Calculated properties

compound; space group; functional; result
Sr2Cu3Ga; Fmmm, No. 69; DFT-r2SCAN; "free-carrier plasma energy without interband screening 3.93 eV; minimum unscreened ħω_p over polarizations 2.13 eV; energy of the lowest plasmon mode 6.36 eV; Q_LSP (−ε′/ε″) at 633 nm 1.4; solar absorptivity of the opaque material 33 %; visible light transmittance of a 10 nm film 45 %"
Ta2Ni3Rh3; Pmmm, No. 47; DFT-r2SCAN; "free-carrier plasma energy without interband screening 3.30 eV; minimum unscreened ħω_p over polarizations 2.87 eV; energy of the lowest plasmon mode 9.60 eV; solar absorptivity of the opaque material 40 %; visible light transmittance of a 10 nm film 9 %; spectral extent of optical hyperbolicity 0.00 eV"
LaIrSn; Pnma; DFT-r2SCAN; "free-carrier plasma energy without interband screening 2.90 eV; minimum unscreened ħω_p over polarizations 2.69 eV; energy of the lowest plasmon mode 13.44 eV; solar absorptivity of the opaque material 46 %; visible light transmittance of a 10 nm film 32 %; spectral extent of optical hyperbolicity 0.00 eV"
Mg6Sn2N; Fm-3m, No. 225; DFT-r2SCAN; "free-carrier plasma energy without interband screening 3.49 eV; energy of the lowest plasmon mode 13.19 eV; solar absorptivity of the opaque material 44 %; visible light transmittance of a 10 nm film 14 %; mean interband ε″ (800–2500 nm) 13"
Nb2BSb; P6_3/mmc, No. 194; DFT-r2SCAN; "free-carrier plasma energy without interband screening 3.51 eV; minimum unscreened ħω_p over polarizations 2.76 eV; energy of the lowest plasmon mode 19.59 eV; solar absorptivity of the opaque material 45 %; visible light transmittance of a 10 nm film 26 %; spectral extent of optical hyperbolicity 0.00 eV"
BaRhCu2; R3m, No. 160; DFT-r2SCAN; "free-carrier plasma energy without interband screening 4.28 eV; minimum unscreened ħω_p over polarizations 2.34 eV; energy of the lowest plasmon mode 6.37 eV; solar absorptivity of the opaque material 47 %; visible light transmittance of a 10 nm film 30 %; spectral extent of optical hyperbolicity 0.00 eV"
Ag5Al6; C2/m, No. 12; DFT-r2SCAN; "free-carrier plasma energy without interband screening 6.38 eV; minimum unscreened ħω_p over polarizations 5.47 eV; energy of the lowest plasmon mode 11.88 eV; Q_LSP (−ε′/ε″) at 633 nm 0.96; solar absorptivity of the opaque material 20 %; visible light transmittance of a 10 nm film 13 %"
Nb2Ni2Sn; Cmmm; DFT-r2SCAN; "free-carrier plasma energy without interband screening 4.23 eV; minimum unscreened ħω_p over polarizations 3.24 eV; energy of the lowest plasmon mode 17.47 eV; solar absorptivity of the opaque material 42 %; visible light transmittance of a 10 nm film 16 %; spectral extent of optical hyperbolicity 0.00 eV"